{"formula": "GaLaOS2", "sg": "Pbcm, No. 57", "case": "fluorine dopant on a sulfur site (F_S), Wyckoff position 4d (0.34, 0.51, 0.25)", "xc": "r2SCAN with HSE06 band edges", "zero phonon line (hole capture at charge -1) [eV]": 1.87, "relaxation energy (hole capture at charge -1) [eV]": 0.96, "mean phonon energy (hole capture at charge -1) [meV]": 35, "lower bound on the Huang Rhys factor (hole capture at charge -1)": 27.6, "classical barrier to nonradiative capture (hole capture at charge -1) [eV]": 0.22, "emission peak if radiative (hole capture at charge -1) [eV]": 0.91}
{"formula": "15R-carborundum", "sg": "R3m, No. 160", "case": "boron dopant on a silicon site (B_Si), Wyckoff 3a (0, 0, 0.53), at the chemical potential limit that most favors the defect", "xc": "r2SCAN with HSE06 band edges", "remark": "further charges may be stable", "formation energy with Fermi level in mid gap [eV]": 1.54}
{"formula": "RbNa2AsO4", "sg": "I-42m", "xc": "r²SCAN", "mean Bader charge (Rb) [e]": 0.85, "mean Bader charge (Na) [e]": 0.88, "mean Bader charge (As) [e]": 2.76, "mean Bader charge (O) [e]": -1.34}
{"formula": "KNbO6SrV", "sg": "Fddd, No. 70", "xc": "r²SCAN", "density [g/cm³]": 5.04, "energy above competing phases [meV/atom]": 49, "cohesive energy [eV/atom]": 5.95}
{"formula": "Au2Bi2PdSb2", "sg": "C2/m, No. 12", "xc": "r2SCAN+rVV10", "permittivity at 633 nm (ε1)": -9.8, "permittivity at 633 nm (ε2)": 23}
{"formula": "Ga3Mg2Y", "sg": "P-3m1, No. 164", "xc": "r²SCAN", "interband ε2 (3 eV)": 14, "interband ε2 (5 eV)": 4.2}
{"formula": "film of Cu3Al (100) (Pmmn) on Cu (111) (Fm-3m)", "xc": "r2SCAN+rVV10", "work of separation [J/m²]": 3.57, "shortest distance across [Å]": 2.53, "contact potential [eV]": -0.0858}
{"formula": "Pt2Zn4GaAl", "sg": "P-6m2", "xc": "r²SCAN", "states at the Fermi level [per eV per atom]": 0.21}
{"formula": "Eu2FeH6", "sg": "Fm-3m, No. 225", "xc": "r²SCAN", "calculated least direct gap [eV]": 0.14}
{"formula": "Nb5S4", "sg": "I4/m, No. 87", "xc": "r²SCAN", "interband ε2 (0.5 eV)": 63, "interband ε2 (0.75 eV)": 46, "interband ε2 (1 eV)": 32, "interband ε2 (1.25 eV)": 26, "interband ε2 (1.5 eV)": 24, "interband ε2 (2 eV)": 21}
{"formula": "CrNa2NpSe4", "sg": "P2/m, No. 10", "xc": "HSE", "calculated least direct gap [eV]": 0.63}
{"formula": "Am2CrO7Sb", "sg": "Imma, No. 74", "xc": "r2SCAN+U", "volume [Å³/atom]": 12.7}